DFT results

Compound	Symmetry	Case	Theory	κL along a in a single 100 nm grain [W/m·K]	κL along b in a single 100 nm grain [W/m·K]	Lattice thermal conductivity along the c axis within a single 100 nm grain [W/m·K]
TbBi2O4I	P4/mmm	at 600 K	DFT (r2SCAN)	3.2	3.2	0.56
Ba3AlSb3	Cmce	at 300 K	r2SCAN+rVV10	0.75	0.92	0.91
CdCl2-type NiI2	-	at 600 K	r2SCAN+U+rVV10	2.5	2.5	0.28
Ca2LaRuO6	P-1	at 600 K	DFT (r2SCAN)	1.4	1.4	1.6
AgCrO2	P2/c	at 300 K	r2SCAN+U	18	27	28
RuAl2	I4/mmm	at 300 K	DFT (r2SCAN)	15	15	16
BaSeS3	Pnma	at 600 K	r2SCAN+rVV10	0.49	0.67	0.62
BeZnGe2As4	I-42m	at 300 K	DFT (r2SCAN)	11	11	7.7
Mn3SnO8	P6_3mc	at 600 K	r2SCAN+U	7.5	7.5	5.2
Hf2ZrNi4Bi2Sb2	I-42m	at 300 K	DFT (r2SCAN)	3.9	3.9	3.8
MgGa2S4	R-3m	at 300 K	r2SCAN+rVV10	13	13	0.93
La2MgHfO6	P21/c	at 600 K	DFT (r2SCAN)	1.9	1.7	1.9
LiInS2	Pna21	at 300 K	DFT (r2SCAN)	3.1	3.0	3.7
CuCdAlS3	Cm	at 600 K	DFT (r2SCAN)	1.2	2.1	1.1
MnTiVSe4	Cm	at 600 K	DFT (r2SCAN)	0.95	1.8	1.3
PbAs2O4	P2_1/c	at 600 K	DFT (r2SCAN)	0.68	0.63	0.63